Calculated properties

1. Co2AlGe (space group P4/mmm): r²SCAN reflectance at a wavelength of 450 nm 46 %, reflectance at a wavelength of 550 nm 43 %, reflectance at a wavelength of 633 nm 39 %, reflectance at a wavelength of 650 nm 39 %
2. PdPt4Ag4 (space group I4/mmm): r²SCAN reflectance at a wavelength of 450 nm 57 %, reflectance at a wavelength of 550 nm 61 %, reflectance at a wavelength of 633 nm 64 %, reflectance at a wavelength of 650 nm 64 %
3. CsRb2Te2 (space group Cmcm): r²SCAN+rVV10 reflectance at a wavelength of 450 nm 19 %, reflectance at a wavelength of 550 nm 14 %, reflectance at a wavelength of 633 nm 12 %, reflectance at a wavelength of 650 nm 11 %
4. lanthanum hexaboride (LaB6) (space group Pm-3m): r²SCAN reflectance at a wavelength of 450 nm 26 %, reflectance at a wavelength of 550 nm 24 %, reflectance at a wavelength of 633 nm 10 %, reflectance at a wavelength of 650 nm 7 %